DFT results

r²SCAN gives the (21-30) facet of hexagonal WAl₅ in P6₃22, hexagonal a γ_surf of 1.71 J/m2. r²SCAN gives the (211) surface of ErPt in Pnma a γ_surf of 1.36 J/m2. r²SCAN gives the (30-31) facet of hexagonal ErPt₅ in P6/mmm, hexagonal a γ_surf of 1.64 J/m2. PET-OMAD-S (machine-learned potential) gives the (001) facet of orthorhombic Au₅Cu₆Zn in Immm, orthorhombic (film thickness 5.9 Å) a γ_surf of 1.36 J/m2. r²SCAN gives the (11-24) facet of hexagonal BaPd₂Sn in P6₃/mmc, hexagonal a γ_surf of 0.83 J/m2. r²SCAN predicts that the (310) facet of Cr3Si-type Nb₃Pt has a γ_surf of 2.63 J/m2. r²SCAN+rVV10 predicts that the (110) surface of NdCu4Ag in F-43m has a γ_surf of 1.73 J/m2. r²SCAN predicts that the (100) facet of cubic Ba₃Nb₄O₁₂ in Im-3m, cubic has a γ_surf of 1.05 J/m2. GGA-PBEsol gives the (104) facet of tetragonal Ti₅Nb₃ in P4/mmm, tetragonal a γ_surf of 1.92 J/m2. r²SCAN predicts that the (201) facet of tetragonal Zr₆N₅ in P4/mmm, tetragonal has a γ_surf of 1.82 J/m2. r²SCAN+rVV10 predicts that the (0001) facet of trigonal InSnSe₃ in P-31m, trigonal has a γ_surf of 0.13 J/m2. GGA-PBEsol gives the (201) facet of tetragonal PtGe₃O₈ in P-42₁m, tetragonal a γ_surf of 1.30 J/m2. LDA predicts that the (100) surface of NiAuSn2 in Pmmn (7.7 Å film) (remark: doubtful: it includes the strain energy of another functional's geometry) has a γ_surf of 0.88 J/m2. r²SCAN gives the (321) facet of cubic LiLaMg₂ in Fm-3m, cubic a γ_surf of 0.79 J/m2. PET-OMat-S (machine-learned potential) predicts that the (11-20) surface of TiNiAl2 in P3m1 (9.8 Å film) has a γ_surf of 1.28 J/m2. r²SCAN+U predicts that the (100) facet of tetragonal MgNiO₂ in I4₁/amd, tetragonal has a γ_surf of 1.12 J/m2.